compound & symmetry & functional & remark & result \\
\hline
ilmenite-type manganese metastannate & R$\bar{3}$ & r²SCAN+U+rVV10 & - & unit cell volume (hexagonal axes) 359.4 Å³; number of atoms in the cell 30 \\
AgGaP$_{2}$Se$_{4}$S$_{2}$ & C2 & HSE06+D3 & - & unit cell volume (Z = 2) 462.0 Å³; volume per atom 23.10 Å³ \\
Fe2Pd2Ni5 & C2/m & DFT-r2SCAN & - & unit cell volume 214.6 Å³; number of formula units Z 2 \\
TiFe$_{2}$Al & P4/mmm & DFT-r2SCAN & - & unit cell volume 48.62 Å³; number of atoms in the cell 4; volume per atom 12.16 Å³ \\
CdCuO2 & I-42d & MACE-MPA-0 (machine-learned potential) & - & unit cell volume 226.6 Å³; number of atoms in the cell 16 \\
Mg$_{2}$MnV$_{2}$O$_{8}$ & C2/c & PBE+U & - & unit cell volume (52 atoms) 561.6 Å³ \\
Li$_{2}$PbRuCl$_{8}$ & P$\bar{1}$ & r²SCAN+rVV10 & - & unit cell volume 283.8 Å³; number of atoms in the cell 12 \\
Rb$_{3}$K$_{2}$AuP$_{2}$ & R$\bar{3}$m & r²SCAN+rVV10 & - & unit cell volume (hexagonal axes) 749.3 Å³; number of atoms in the cell 24 \\
TaMoN$_{2}$ & Pmm2 & PBE+rVV10L & - & unit cell volume (4 atoms) 42.00 Å³ \\
TiCoAl$_{2}$ & Cmmm & DFT-PBEsol & doubtful: it relaxed to a cell whose proportions differ from the given one's by over 8% & unit cell volume 107.8 Å³; number of atoms in the cell 8; volume per atom 13.48 Å³ \\
HfBi2 & P4/nmm & SevenNet-l3i5 (machine-learned potential) & - & unit cell volume (6 atoms) 169.6 Å³ \\
TaPtNi$_{2}$ & I4/mmm & rMS-RPBEl & - & unit cell volume (8 atoms) 105.8 Å³; volume per atom 13.23 Å³ \\